{"formula": "tetragonal Fe2Pt3Au intermetallic", "sg": "P4/mmm", "xc": "DFT-r2SCAN", "worst-axis resistivity scaling figure of merit ρ_0 × λ [×10⁻¹⁶ Ω m²]": 13.9, "spin polarization P of the electric current [%]": 37}
{"formula": "orthorhombic LaMg2Pt intermetallic", "sg": "Cmcm", "xc": "DFT-r2SCAN", "worst-axis resistivity scaling figure of merit ρ_0 × λ [×10⁻¹⁶ Ω m²]": 41.0}
{"formula": "hexagonal TlCuTe (thallium copper telluride)", "sg": "P-6m2", "xc": "r2SCAN+rVV10", "worst-axis resistivity scaling figure of merit ρ_0 × λ [×10⁻¹⁶ Ω m²]": 192}
{"formula": "hexagonal Lu2Ni12P7 (lutetium nickel phosphide)", "sg": "P-6", "xc": "DFT-r2SCAN", "worst-axis resistivity scaling figure of merit ρ_0 × λ [×10⁻¹⁶ Ω m²]": 60.8}
{"formula": "tetragonal Ca4ScPd5 intermetallic", "sg": "P4/mmm", "xc": "DFT-r2SCAN", "worst-axis resistivity scaling figure of merit ρ_0 × λ [×10⁻¹⁶ Ω m²]": 22.4}
{"formula": "La2RuSi3", "sg": "Fmmm", "xc": "DFT-r2SCAN", "worst-axis resistivity scaling figure of merit ρ_0 × λ [×10⁻¹⁶ Ω m²]": 28.0}
{"formula": "MgIrB", "sg": "P-6m2", "xc": "DFT-r2SCAN", "worst-axis resistivity scaling figure of merit ρ_0 × λ [×10⁻¹⁶ Ω m²]": 11.3}